DFT results

[r²SCAN] Ce₃Pb₂Sn₅ in Cmmm: volume = 28.4 Å³/atom
[r²SCAN+SOC] MnFeCoSi in F-43m: orbital moments (spins along a, Mn) = 0.011 μB, orbital moments (spins along a, Fe) = -0.015 μB, orbital moments (spins along a, Co) = 0.015 μB
[GGA-PBEsol] BaLu₂Te₄ in Pnma, (001)-oriented surface: surface energy = 0.54 J/m2
[r²SCAN] YRh4Zn3 in P4/mmm: permittivity at 633 nm (ε1) = 1.3, permittivity at 633 nm (ε2) = 21
[r²SCAN+rVV10] C11H15NO2 in P21: formation energy = -0.22 eV/atom
[r²SCAN with hybrid band edges] Si₀.₉Zr₀.₁O₂/GaN interface (remark: a learned potential made the glass): hole barrier = 2.067 eV
[r²SCAN] FeRh4Ga3 in P4/mmm: magnetic moment = 0.00 μB/atom
[r²SCAN] HfTi3Cu2 in P4mm: colour CIELAB (L*) = 82, colour CIELAB (a*) = -3, colour CIELAB (b*) = 2, colour CIELAB (C*) = 3